MgCdPt4Ga2 (Cmmm) | r2SCAN+rVV10 | unit cell volume 244.0 Å³ | number of formula units Z 2